B4BiO12Sc3 (No. 155), holes; r2SCAN+SOC; thermopower S with 1e+18 carriers/cm³ at 300 K: 689 μV K⁻¹; thermopower S with 1e+19 carriers/cm³ at 300 K: 491 μV K⁻¹; thermopower S with 1e+20 carriers/cm³ at 300 K: 294 μV K⁻¹; thermopower S with 1e+21 carriers/cm³ at 300 K: 116 μV K⁻¹
zinc oxide (No. 186), holes; HSE06+SOC; thermopower S with 1e+18 carriers/cm³ at 300 K: 651 μV K⁻¹; thermopower S with 1e+19 carriers/cm³ at 300 K: 454 μV K⁻¹; thermopower S with 1e+20 carriers/cm³ at 300 K: 262 μV K⁻¹; thermopower S with 1e+21 carriers/cm³ at 300 K: 99 μV K⁻¹
Ba2BiInS5 (No. 36), holes; HSE06+SOC; thermopower S with 1e+18 carriers/cm³ at 300 K: 550 μV K⁻¹; thermopower S with 1e+19 carriers/cm³ at 300 K: 354 μV K⁻¹; thermopower S with 1e+20 carriers/cm³ at 300 K: 176 μV K⁻¹; thermopower S with 1e+21 carriers/cm³ at 300 K: 42 μV K⁻¹
Zn2VO3(PO4) (Cm), electrons; r2SCAN+SOC (remark: The electrons are so heavy that they may hop rather than move in bands, which the calculation assumes); thermopower S with 1e+18 carriers/cm³ at 300 K: -730 μV K⁻¹; thermopower S with 1e+19 carriers/cm³ at 300 K: -532 μV K⁻¹; thermopower S with 1e+20 carriers/cm³ at 300 K: -334 μV K⁻¹; thermopower S with 1e+21 carriers/cm³ at 300 K: -151 μV K⁻¹
cubic aluminum nitride (No. 216), holes; HSE06+SOC; thermopower S with 1e+18 carriers/cm³ at 300 K: 735 μV K⁻¹; thermopower S with 1e+19 carriers/cm³ at 300 K: 536 μV K⁻¹; thermopower S with 1e+20 carriers/cm³ at 300 K: 339 μV K⁻¹; thermopower S with 1e+21 carriers/cm³ at 300 K: 150 μV K⁻¹
Cd2Ta2O7 (Fd-3m), electrons; HSE06+SOC; thermopower S with 1e+18 carriers/cm³ at 300 K: -360 μV K⁻¹; thermopower S with 1e+19 carriers/cm³ at 300 K: -174 μV K⁻¹; thermopower S with 1e+20 carriers/cm³ at 300 K: -50 μV K⁻¹
beta-indium monoselenide (No. 194), electrons; r2SCAN+SOC; thermopower S with 1e+18 carriers/cm³ at 300 K: -231 μV K⁻¹; thermopower S with 1e+19 carriers/cm³ at 300 K: -81 μV K⁻¹
BBa3N3 (No. 123), holes; HSE06+SOC; thermopower S with 1e+18 carriers/cm³ at 300 K: 512 μV K⁻¹; thermopower S with 1e+19 carriers/cm³ at 300 K: 317 μV K⁻¹; thermopower S with 1e+20 carriers/cm³ at 300 K: 151 μV K⁻¹; thermopower S with 1e+21 carriers/cm³ at 300 K: 79 μV K⁻¹
AlCdCuTe3 (No. 8), electrons; HSE06+SOC; thermopower S with 1e+18 carriers/cm³ at 300 K: -246 μV K⁻¹; thermopower S with 1e+19 carriers/cm³ at 300 K: -102 μV K⁻¹; thermopower S with 1e+20 carriers/cm³ at 300 K: -84 μV K⁻¹
As2SrZn2 (No. 164), electrons; r2SCAN+SOC (remark: The undoped crystal's own electrons and holes change the coefficient by 10 μV/K or more up to 10¹⁸ per cm³ at 900 K, and the second set's often at heavier doping and lower temperature too. Those values hang on the gap, and on giving electrons and holes the same relaxation time. r2SCAN usually makes a gap too narrow. HSE06 gives these bands a gap of 1.05 eV); thermopower S with 1e+18 carriers/cm³ at 300 K: -400 μV K⁻¹; thermopower S with 1e+19 carriers/cm³ at 300 K: -204 μV K⁻¹; thermopower S with 1e+20 carriers/cm³ at 300 K: -45 μV K⁻¹; thermopower S with 1e+21 carriers/cm³ at 300 K: -31 μV K⁻¹
ordered BeGeAs0.5P1.5 (No. 5), holes; r2SCAN+SOC (remark: The undoped crystal's own electrons and holes change the coefficient by 10 μV/K or more up to 10¹⁸ per cm³ at 900 K, and the second set's often at heavier doping and lower temperature too. Those values hang on the gap, and on giving electrons and holes the same relaxation time. r2SCAN usually makes a gap too narrow. HSE06 gives these bands a gap of 1.44 eV); thermopower S with 1e+18 carriers/cm³ at 300 K: 436 μV K⁻¹; thermopower S with 1e+19 carriers/cm³ at 300 K: 255 μV K⁻¹; thermopower S with 1e+20 carriers/cm³ at 300 K: 120 μV K⁻¹; thermopower S with 1e+21 carriers/cm³ at 300 K: 39 μV K⁻¹
ordered BiSbTe1.5Se1.5 (No. 160), electrons; r2SCAN+SOC (remark: The undoped crystal's own electrons and holes change the coefficient by 10 μV/K or more up to 10¹⁹ per cm³ at 300 K, up to 10¹⁹ at 600 K and up to 10²⁰ at 900 K, and the second set's often at heavier doping and lower temperature too. Those values, of which some even have their sign reversed, hang on the gap, and on giving electrons and holes the same relaxation time. r2SCAN usually makes a gap too narrow. HSE06 gives these bands a gap of 0.06 eV); thermopower S with 1e+19 carriers/cm³ at 300 K: -178 μV K⁻¹; thermopower S with 1e+20 carriers/cm³ at 300 K: -47 μV K⁻¹
F5YZn (No. 15), electrons; r2SCAN+SOC; thermopower S with 1e+18 carriers/cm³ at 300 K: -424 μV K⁻¹; thermopower S with 1e+19 carriers/cm³ at 300 K: -232 μV K⁻¹; thermopower S with 1e+20 carriers/cm³ at 300 K: -79 μV K⁻¹
AuBaSb (No. 194), electrons; r2SCAN+SOC (remark: The undoped crystal's own electrons and holes change the coefficient by 10 μV/K or more up to 10¹⁹ per cm³ at 300 K, up to 10²⁰ at 600 K and up to 10²⁰ at 900 K, and the second set's often at heavier doping and lower temperature too. Those values, of which some even have their sign reversed, hang on the overlap, and on giving electrons and holes the same relaxation time. r2SCAN can close a real gap); thermopower S with 1e+18 carriers/cm³ at 300 K: 16 μV K⁻¹; thermopower S with 1e+20 carriers/cm³ at 300 K: -46 μV K⁻¹; thermopower S with 1e+21 carriers/cm³ at 300 K: -29 μV K⁻¹
Sc4Se5S (C2/m), electrons; r2SCAN+SOC (remark: The undoped crystal's own electrons and holes change the coefficient by 10 μV/K or more up to 10²⁰ per cm³ at 300 K, up to 10²⁰ at 600 K and up to 10²⁰ at 900 K, and the second set's often at heavier doping and lower temperature too. Those values hang on the overlap, and on giving electrons and holes the same relaxation time. r2SCAN can close a real gap. HSE06 gives these bands a gap of 0.40 eV); thermopower S with 1e+18 carriers/cm³ at 300 K: -32 μV K⁻¹; thermopower S with 1e+19 carriers/cm³ at 300 K: -40 μV K⁻¹; thermopower S with 1e+20 carriers/cm³ at 300 K: -69 μV K⁻¹; thermopower S with 1e+21 carriers/cm³ at 300 K: -12 μV K⁻¹
potassium tetrabromopalladate(II) (No. 123), holes; r2SCAN+SOC (remark: The undoped crystal's own electrons and holes change the coefficient by 10 μV/K or more up to 10¹⁸ per cm³ at 900 K, and the second set's often at heavier doping and lower temperature too. Those values hang on the gap, and on giving electrons and holes the same relaxation time. r2SCAN usually makes a gap too narrow. HSE06 gives these bands a gap of 2.42 eV); thermopower S with 1e+18 carriers/cm³ at 300 K: 702 μV K⁻¹; thermopower S with 1e+19 carriers/cm³ at 300 K: 504 μV K⁻¹; thermopower S with 1e+20 carriers/cm³ at 300 K: 308 μV K⁻¹; thermopower S with 1e+21 carriers/cm³ at 300 K: 128 μV K⁻¹